crystal & symmetry & functional & melting point by a universal potential [K] & heat of fusion by a universal potential [kJ/mol] & change of volume on melting by a universal potential [%] & experimental value \\
\hline
Hf$_{3}$Ti$_{2}$Si$_{3}$ & P6$_{3}$/mcm & PET-MAD, by thermodynamic integration & 2424 & 348.0 & 6.6 & - \\
Zr3Ti2Sn3C & P63/mcm & PET-MAD, by thermodynamic integration & 2097 & 374.4 & 9.7 & - \\
γ-TiAl & P4/mmm & PET-MAD, by thermodynamic integration & 1827 & 54.2 & 5.5 & TiAl (γ, P4/mmm): melting point 1460 °C (incongruent) \\
La$_{3}$Au$_{3}$Bi$_{4}$ & I$\bar{4}$3d & PET-MAD, by thermodynamic integration & 1201 & 185 & 4.3 & - \\
Zr$_{3}$Ti$_{2}$Pt$_{3}$ & P6$_{3}$/mcm & PET-MAD, by thermodynamic integration & 1456 & 153.6 & 3.8 & - \\
ThRu$_{2}$Si$_{2}$ & I4/mmm & PET-MAD, by thermodynamic integration & 2249 & 244.5 & 7.6 & - \\
ScPtGa & Pnma & PET-MAD, by thermodynamic integration & 1640 & 78.0 & 6.6 & - \\